Simulation summary

formula & symmetry & method & remark & HSE06 electron effective mass along the heaviest direction [m_e] \\
\hline
Bi$_{5}$Nb$_{3}$O$_{15}$ & Pnc2, no. 30 & HSE06 hybrid DFT & or more & 50 \\